Computed values

YTl2BiSe3S in Pm was studied in SevenNet-0 (machine-learned potential), where its volume of the unit cell (Z = 1) equals 236.1 Å³. Within GAM, tetragonal Al4Co5 in I4/mmm is found to have a unit-cell volume (18 atoms) of 218.2 Å³. Ge3Si4 in R-3m was studied in DFT (PBEsol), where its conventional cell volume (hexagonal axes, 21 atoms) equals 373.3 Å³. Within DFT-LDA, Cs2SnI6 double perovskite is found to have a conventional cell volume of 1456 Å³, a number of formula units Z of 4 and a volume per atom of 40.44 Å³. Ru2P in Fm-3m was studied in DFT (PBEsol), where its conventional cell volume equals 165.4 Å³ and its number of formula units Z equals 4. monoclinic BaAgAuSiSe4 in C2 was studied in DFT (PBEsol), where its unit cell volume (Z = 2) equals 413.0 Å³. orthorhombic Sc2RuIr in Cmmm was studied in HSE06 hybrid DFT, where its unit-cell volume (8 atoms) equals 130.4 Å³. tetragonal Tl3InCl6 in P4_2/m was studied in r2SCAN+rVV10, where its cell volume equals 546.6 Å³ and its number of atoms in the cell equals 20. monoclinic Li2NiSnO4 in P2/m was studied in r2SCAN+U, where its conventional cell volume equals 78.00 Å³, its number of atoms in the cell equals 8 and its volume per atom equals 9.750 Å³. hexagonal NiGe in P6_3/mmc was studied in DFT-LDA, where its unit cell volume (4 atoms) equals 52.69 Å³. tetragonal Ba3Y2O5Cl2 in I4/mmm was studied in r2SCAN meta-GGA, where its unit cell volume (24 atoms) equals 487.4 Å³. Within r2SCAN+D4, triclinic CH3PCl3 in P1 is found to have a conventional cell volume of 299.0 Å³ and a number of formula units Z of 2. tetragonal Cs2UI5Br in I4mm was studied in PET-OMat-S (machine-learned potential), where its unit-cell volume (18 atoms) equals 893.8 Å³. Within DFT (PBEsol), orthorhombic W2IrRh3Al2 in Amm2 is found to have a unit cell volume of 221.2 Å³ and a number of formula units Z of 2. Within DFT-LDA, tetragonal Sr2AlO4 in I4/mmm is found to have a cell volume V (Z = 2) of 172.2 Å³. Within r2SCAN meta-GGA, orthorhombic RbMoSbO6 in Ima2 is found to have a volume of the conventional unit cell (Z = 4) of 550.8 Å³. Within PET-OMat-S (machine-learned potential), tetragonal IrPt2Sn in P4/mmm is found to have a unit cell volume (Z = 1) of 65.38 Å³ and a volume per atom of 16.34 Å³. Within DFT (PBE), Rb3VSe4 in I-43m is found to have a conventional cell volume of 582.6 Å³ and a number of formula units Z of 2. CdPb2S3 in Immm was studied in WC, where its unit cell volume equals 288.4 Å³, its number of atoms in the cell equals 12 and its volume per atom equals 24.03 Å³. Ag in Im-3m was studied in PET-OMat-S (machine-learned potential), where its unit cell volume (2 atoms) equals 35.81 Å³ and its volume per atom equals 17.91 Å³. Within DFT (PBEsol), Ag2S in Cmcm is found to have a volume of the unit cell (12 atoms) of 231.8 Å³. tetragonal Ga4Te in P-42_1c was studied in PET-OMat-S (machine-learned potential) (remark: doubtful: it relaxed to a cell whose proportions differ from the given one's by over 8%), where its unit cell volume (Z = 2) equals 230.5 Å³. Within DFT (PBEsol), hexagonal InGa2Sb3 in P6_3mc is found to have a unit cell volume of 366.1 Å³ and a number of formula units Z of 2. Within r2SCAN+U, RbFe2Cl6 in P312 is found to have a unit cell volume (9 atoms) of 258.1 Å³ and a volume per atom of 28.68 Å³. Within r2SCAN meta-GGA, CaNiRuGe2 in I-4m2 is found to have a unit-cell volume (10 atoms) of 171.2 Å³ and a volume per atom of 17.12 Å³. Within DFT (PBE), trigonal SrB2O3F2 in P31m is found to have a volume of the conventional unit cell of 82.48 Å³, a number of atoms in the cell of 8 and a volume per atom of 10.31 Å³. tetragonal LiTaPd2 in I4/mmm was studied in DFT (PBEsol), where its volume of the conventional unit cell equals 115.7 Å³ and its number of atoms in the cell equals 8. Within DFT (PBEsol), monoclinic Sr3Mg2Bi4 in C2/m is found to have a volume of the unit cell of 586.9 Å³ and a number of formula units Z of 2. Within r2SCAN meta-GGA, tetragonal Ba2SrSn3O9 in P4/mmm is found to have a unit cell volume (15 atoms) of 207.9 Å³ and a volume per atom of 13.86 Å³. CsPdGaSe3 in Cmcm was studied in r2SCAN meta-GGA, where its unit-cell volume (Z = 4) equals 836.9 Å³. Within r2SCAN meta-GGA, tetragonal VSbO4 in I4_1md is found to have a conventional cell volume (24 atoms) of 264.0 Å³. trigonal VRe2O8 in P-3m1 was studied in rev-vdW-DF2 (remark: doubtful), where its unit cell volume equals 167.6 Å³ and its number of atoms in the cell equals 11.